We ran r2SCAN meta-GGA on intermetallic HfTiPd [P4/nmm] and found that its Hf 5d orbital occupancy per atom is 3.0, its band center ε_5d − EF of occupied Hf states is -1.90 eV, its Ti 3d orbital occupancy per atom is 2.9, its band center ε_3d − EF of occupied Ti states is -1.46 eV, its Pd 4d orbital occupancy per atom is 9.2 and its band center ε_4d − EF of occupied Pd states is -3.97 eV.
When Sc2Mg2PtCuZn2 [P-4m2] is calculated with r2SCAN meta-GGA, the Sc 3d orbital occupancy per atom is 2.3, the band center ε_3d − EF of occupied Sc states is -1.88 eV, the Pt 5d orbital occupancy per atom is 9.2, the band center ε_5d − EF of occupied Pt states is -3.49 eV, the Cu 3d orbital occupancy per atom is 9.8 and the band center ε_3d − EF of occupied Cu states is -3.07 eV.
When cesium cerium copper sulfide (CsCeCuS3) [Cmcm] is calculated with r²SCAN+rVV10, the Cs 5p orbital occupancy per atom is 6.0, the mean energy of the filled cesium 5p states measured from the valence band edge is -7.97 eV, the Ce 5d orbital occupancy per atom is 2.2, the Ce 4f orbital occupancy per atom is 1.0, the mean energy of the filled cerium 4f states measured from the valence band edge is -0.96 eV and the Cu 3d orbital occupancy per atom is 9.7.
We ran r2SCAN meta-GGA on SrSbO2Cl [Cmcm] and found that its Sb 5s orbital occupancy per atom is 1.5, its mean energy of the filled antimony 5s states measured from the valence band edge is -6.42 eV, its Sb 5p orbital occupancy per atom is 1.6, its mean energy of the filled antimony 5p states measured from the valence band edge is -3.57 eV, its O 2p orbital occupancy per atom is 5.1 and its mean energy of the filled oxygen 2p states measured from the valence band edge is -3.10 eV.
When antifluorite magnesium stannide [Fm-3m] is calculated with r2SCAN meta-GGA, the Sn 5s orbital occupancy per atom is 1.7, the mean energy of the filled tin 5s states measured from the valence band edge is -7.82 eV, the Sn 5p orbital occupancy per atom is 4.7 and the mean energy of the filled tin 5p states measured from the valence band edge is -2.41 eV.
When La4AsTe2S [P2/m] is calculated with r²SCAN+rVV10, the La 5d orbital occupancy per atom is 2.1, the La 4f orbital occupancy per atom is 0.2, the band center ε_4f − EF of occupied La states is -2.26 eV, the As 4s orbital occupancy per atom is 1.4, the band center ε_4s − EF of occupied As states is -10.65 eV and the As 4p orbital occupancy per atom is 3.7.
When C10H9N3O4 [P-1] is calculated with r²SCAN+rVV10, the C 2p orbital occupancy per atom is 2.6, the mean energy of the filled carbon 2p states measured from the valence band edge is -4.54 eV, the H 1s orbital occupancy per atom is 0.6, the mean energy of the filled hydrogen 1s states measured from the valence band edge is -6.37 eV, the O 2p orbital occupancy per atom is 4.5 and the mean energy of the filled oxygen 2p states measured from the valence band edge is -2.83 eV.
We ran r²SCAN+rVV10 on antiperovskite Pr3InN [Pm-3m] and found that its Pr 5d orbital occupancy per atom is 1.9, its band center ε_5d − EF of occupied Pr states is -1.84 eV, its In 5s orbital occupancy per atom is 1.2, its band center ε_5s − EF of occupied In states is -5.33 eV, its In 5p orbital occupancy per atom is 2.4 and its band center ε_5p − EF of occupied In states is -1.32 eV.
We ran r²SCAN+rVV10 on Rb5O2I [Cmcm] and found that its Rb 4p orbital occupancy per atom is 6.0, its mean energy of the filled rubidium 4p states measured from the valence band edge is -11.33 eV, its O 2p orbital occupancy per atom is 5.4, its mean energy of the filled oxygen 2p states measured from the valence band edge is -0.33 eV, its I 5p orbital occupancy per atom is 5.7 and its mean energy of the filled iodine 5p states measured from the valence band edge is -3.70 eV.
When intermetallic LaAu6Al [P4/mmm] is calculated with r2SCAN meta-GGA, the La 5d orbital occupancy per atom is 2.1, the band center ε_5d − EF of occupied La states is -2.90 eV, the La 4f orbital occupancy per atom is 0.2, the band center ε_4f − EF of occupied La states is -2.45 eV, the Au 5d orbital occupancy per atom is 9.7 and the band center ε_5d − EF of occupied Au states is -4.74 eV.
We ran r2SCAN meta-GGA on La5Ge3C [P63/mcm] and found that its La 5d orbital occupancy per atom is 1.9, its La 4f orbital occupancy per atom is 0.2, its band center ε_4f − EF of occupied La states is -0.93 eV, its Ge 4s orbital occupancy per atom is 1.4, its band center ε_4s − EF of occupied Ge states is -7.43 eV and its Ge 4p orbital occupancy per atom is 3.0.
We ran r²SCAN+rVV10 on Tl2IrBr2Cl4 [C2/m] and found that its Tl 6s orbital occupancy per atom is 2.0, its band center ε_6s − EF of occupied Tl states is -3.57 eV, its Tl 6p orbital occupancy per atom is 0.8, its Ir 5d orbital occupancy per atom is 7.2, its band center ε_5d − EF of occupied Ir states is -3.00 eV and its Br 4p orbital occupancy per atom is 5.2.
We ran r²SCAN+rVV10 on C15 KBi2 and found that its K 3p orbital occupancy per atom is 6.0, its band center ε_3p − EF of occupied K states is -15.28 eV, its Bi 6s orbital occupancy per atom is 1.9, its band center ε_6s − EF of occupied Bi states is -10.77 eV, its Bi 6p orbital occupancy per atom is 3.4 and its band center ε_6p − EF of occupied Bi states is -2.46 eV.
We ran r²SCAN+rVV10 on HgSb4S8 [C2/c] and found that its Hg 5d orbital occupancy per atom is 9.9, its mean energy of the filled mercury 5d states measured from the valence band edge is -6.92 eV, its Sb 5s orbital occupancy per atom is 1.9, its mean energy of the filled antimony 5s states measured from the valence band edge is -8.13 eV, its Sb 5p orbital occupancy per atom is 2.4 and its S 3p orbital occupancy per atom is 4.6.
We ran r2SCAN meta-GGA on intermetallic LaCu2Sn [P63/mmc] and found that its Sn 5s orbital occupancy per atom is 1.4, its band center ε_5s − EF of occupied Sn states is -7.64 eV, its Sn 5p orbital occupancy per atom is 3.3 and its band center ε_5p − EF of occupied Sn states is -2.49 eV.
We ran r2SCAN meta-GGA on praseodymium ruthenium antimonide (PrRu4Sb12) [Im-3] and found that its Pr 5d orbital occupancy per atom is 2.1, its band center ε_5d − EF of occupied Pr states is -2.62 eV, its Ru 4d orbital occupancy per atom is 7.6, its band center ε_4d − EF of occupied Ru states is -1.89 eV, its Sb 5s orbital occupancy per atom is 1.6 and its band center ε_5s − EF of occupied Sb states is -9.08 eV.
When nickel tin sulfide (Ni5SnS) [P4/mmm] is calculated with r2SCAN meta-GGA, the Ni 3d orbital occupancy per atom is 8.9, the band center ε_3d − EF of occupied Ni states is -2.17 eV, the Sn 5s orbital occupancy per atom is 1.4, the band center ε_5s − EF of occupied Sn states is -9.13 eV, the Sn 5p orbital occupancy per atom is 3.1 and the band center ε_5p − EF of occupied Sn states is -4.66 eV.
When C7H8N2O [C2/c] is calculated with r²SCAN+rVV10, the N 2p orbital occupancy per atom is 3.7 and the mean energy of the filled nitrogen 2p states measured from the valence band edge is -4.80 eV.
When RbTlIBr [P4/mmm] is calculated with r²SCAN+rVV10, the Rb 4p orbital occupancy per atom is 6.0, the mean energy of the filled rubidium 4p states measured from the valence band edge is -9.93 eV, the Tl 6s orbital occupancy per atom is 2.0, the mean energy of the filled thallium 6s states measured from the valence band edge is -4.04 eV, the Tl 6p orbital occupancy per atom is 0.8 and the I 5p orbital occupancy per atom is 5.6.
We ran r2SCAN meta-GGA on CaFe2B6 [Immm] and found that its Fe 3d orbital occupancy per atom is 6.7, its band center ε_3d − EF of occupied Fe states is -2.96 eV, its B 2p orbital occupancy per atom is 2.6 and its band center ε_2p − EF of occupied B states is -5.15 eV.
We ran r2SCAN meta-GGA on YSc5Al4 [P4/mmm] and found that its Y 4d orbital occupancy per atom is 2.2, its band center ε_4d − EF of occupied Y states is -0.96 eV, its Sc 3d orbital occupancy per atom is 1.9, its band center ε_3d − EF of occupied Sc states is -1.65 eV, its Al 3p orbital occupancy per atom is 2.4 and its band center ε_3p − EF of occupied Al states is -2.64 eV.
When rhodium platinum antimonide (Rh2Pt8Sb) [C2/m] is calculated with r2SCAN meta-GGA, the Sb 5p orbital occupancy per atom is 3.1 and the band center ε_5p − EF of occupied Sb states is -5.85 eV.
We ran r2SCAN meta-GGA on titanium rhodium germanide (Ti2Rh3Ge) [Cmmm] and found that its Ge 4p orbital occupancy per atom is 2.9 and its band center ε_4p − EF of occupied Ge states is -4.52 eV.
When Ni8GeSi2 [Immm] is calculated with r2SCAN meta-GGA, the Ni 3d orbital occupancy per atom is 8.9, the band center ε_3d − EF of occupied Ni states is -2.11 eV, the Ge 4s orbital occupancy per atom is 1.5, the band center ε_4s − EF of occupied Ge states is -10.12 eV, the Ge 4p orbital occupancy per atom is 3.2 and the band center ε_4p − EF of occupied Ge states is -4.87 eV.